First-principles data

## In [I4/mmm], +1.5% biaxial strain in the (110) plane
r2SCAN meta-GGA results
remark: doubtful
energy relative to the unstrained cell: -0.558 meV/atom

## Ge₂Si [No. 141], +3% biaxial strain in the (001) plane, other dimensions held
DFT (PBEsol) results
energy relative to the unstrained cell: 20.67 meV/atom
mean in-plane stress, positive in tension: 4.725 GPa

## Al [No. 225], +0.8% biaxial strain in the (111) plane
EAM (force field) results
energy relative to the unstrained cell: 0.822 meV/atom
mean in-plane stress, positive in tension: 0.993 GPa

## cubic LiI, +0.75% biaxial strain in the (001) plane
CHGNet 0.3.0+D3(BJ) (machine-learned potential) results
energy relative to the unstrained cell: 0.336 meV/atom
mean in-plane stress, positive in tension: 0.238 GPa

## ordered In₀.₅Ga₀.₅P [No. 156], +3.6% uniaxial strain along [0001]
LAK results
energy relative to the unstrained cell: 12.25 meV/atom
uniaxial stress, positive in tension: 4.837 GPa

## cubic SrCl₂, +3% biaxial strain in the (001) plane, other dimensions held
PET-OMat-S (machine-learned potential) results
energy relative to the unstrained cell: 12.70 meV/atom
mean in-plane stress, positive in tension: 2.174 GPa

## zincblende AlAs, +0.8% biaxial strain in the (111) plane
PET-MAD-S 1.6 (machine-learned potential) results
energy relative to the unstrained cell: 1.470 meV/atom
mean in-plane stress, positive in tension: 1.242 GPa

## HgZnSSe [No. 160], +1% biaxial strain in the (0001) plane, other dimensions held
DFT (PBEsol) results
energy relative to the unstrained cell: 1.614 meV/atom
mean in-plane stress, positive in tension: 1.350 GPa

## marcasite-type FeSe2 [Pnnm], +1% uniaxial strain along [001]
DFT-LDA results
energy relative to the unstrained cell: 1.038 meV/atom
uniaxial stress, positive in tension: 2.296 GPa

## 2H-GaCuO₂ [No. 194], -1.5% biaxial strain in the (0001) plane
PET-OMAD-S (machine-learned potential) results
energy relative to the unstrained cell: 4.434 meV/atom
mean in-plane stress, positive in tension: -4.487 GPa

## LaSF [No. 129], +3% biaxial strain in the (001) plane
DFT (PBEsol) results
energy relative to the unstrained cell: 14.07 meV/atom
mean in-plane stress, positive in tension: 4.007 GPa

## tetragonal CaC₂, +3% uniaxial strain along [110]
r2SCAN meta-GGA results
energy relative to the unstrained cell: 4.145 meV/atom
uniaxial stress, positive in tension: 2.733 GPa

## ordered Sn₀.₅Si₀.₅O₂ [No. 65], +1.6% biaxial strain in the (001) plane
PET-OMAD-S (machine-learned potential) results
energy relative to the unstrained cell: 6.252 meV/atom
mean in-plane stress, positive in tension: 6.093 GPa

## ordered Ga₀.₅Al₀.₅Sb [No. 115], +1.5% biaxial strain in the (001) plane
PET-OMat-S+D3(BJ) (machine-learned potential) results
energy relative to the unstrained cell: 3.065 meV/atom
mean in-plane stress, positive in tension: 1.120 GPa

## ordered AlAs₀.₅Sb₀.₅ [No. 115], +2% biaxial strain in the (001) plane
DFT (PBE) results
energy relative to the unstrained cell: 5.965 meV/atom
mean in-plane stress, positive in tension: 1.716 GPa

## ZrTe [No. 187], +2.4% uniaxial strain along [0001]
DFT (PBE) results
energy relative to the unstrained cell: 4.772 meV/atom
uniaxial stress, positive in tension: 2.797 GPa

## Ga2AlNAs2 [I-4m2], +1% biaxial strain in the (001) plane
DFT (PBEsol) results
energy relative to the unstrained cell: 1.545 meV/atom
mean in-plane stress, positive in tension: 1.332 GPa

## GaScYN₃ [No. 156], -2.25% biaxial strain in the (0001) plane, other dimensions held
PET-MAD-S 1.6 (machine-learned potential) results
energy relative to the unstrained cell: 18.88 meV/atom
mean in-plane stress, positive in tension: -12.10 GPa

## Ni₃Co₃Fe₂ [No. 99], +1% uniaxial strain along [001], other dimensions held
MACE-MPA-0 (machine-learned potential) results
energy relative to the unstrained cell: 0.849 meV/atom
uniaxial stress, positive in tension: 2.419 GPa

## fcc La, +2% biaxial strain in the (001) plane, other dimensions held
CHGNet 0.3.0 (machine-learned potential) results
energy relative to the unstrained cell: 4.874 meV/atom
mean in-plane stress, positive in tension: 0.861 GPa

## NbV₂TiO₈ [No. 6], +3% uniaxial strain along [001], other dimensions held
PET-OMat-S (machine-learned potential) results
remark: doubtful: it relaxed to a cell whose proportions differ from the given one's by over 8%
energy relative to the unstrained cell: 5.248 meV/atom
uniaxial stress, positive in tension: 3.060 GPa

## Al₂InBN₄ [No. 111], +1% uniaxial strain along [001]
PET-MAD-S 1.6 (machine-learned potential) results
energy relative to the unstrained cell: 0.712 meV/atom
uniaxial stress, positive in tension: 2.262 GPa

## Föppl-structure LiO, -3% biaxial strain in the (11-20) plane
DFT (PBEsol) results
energy relative to the unstrained cell: 9.689 meV/atom
mean in-plane stress, positive in tension: -6.128 GPa

## antifluorite Na2Se [Fm-3m], +0.5% biaxial strain in the (111) plane
PBE+D3(BJ) results
energy relative to the unstrained cell: 0.021 meV/atom
mean in-plane stress, positive in tension: 0.271 GPa

## w-AlN, +2.4% uniaxial strain along [1-100], other dimensions held
DFT (PBE) results
energy relative to the unstrained cell: 6.513 meV/atom
uniaxial stress, positive in tension: 8.614 GPa

## hcp Mg [No. 194], +1.5% biaxial strain in the (10-10) plane
PET-OMAD-S (machine-learned potential) results
energy relative to the unstrained cell: 2.010 meV/atom
mean in-plane stress, positive in tension: 0.945 GPa

## 3C-SiC, -2.4% uniaxial strain along [110]
EDIP (force field) results
energy relative to the unstrained cell: 7.472 meV/atom
uniaxial stress, positive in tension: -9.683 GPa

## zincblende ZnTe, +1.6% biaxial strain in the (001) plane, other dimensions held
Stillinger-Weber (force field) results
energy relative to the unstrained cell: 5.125 meV/atom
mean in-plane stress, positive in tension: 1.789 GPa

## fluorite CdF₂, -1.6% biaxial strain in the (001) plane
DFT (PBEsol) results
energy relative to the unstrained cell: 4.246 meV/atom
mean in-plane stress, positive in tension: -3.237 GPa

## c-BP, +3% biaxial strain in the (001) plane
GFN1-xTB (tight binding) results
energy relative to the unstrained cell: 21.57 meV/atom
mean in-plane stress, positive in tension: 9.234 GPa

## rhombohedral perovskite NbKO₃, +1% uniaxial strain along [0001]
DFT (PBE) results
energy relative to the unstrained cell: 0.546 meV/atom
uniaxial stress, positive in tension: 1.678 GPa

## HgBaO₂ [No. 166], -1.5% biaxial strain in the (0001) plane
SCAN results
energy relative to the unstrained cell: 2.467 meV/atom
mean in-plane stress, positive in tension: -0.993 GPa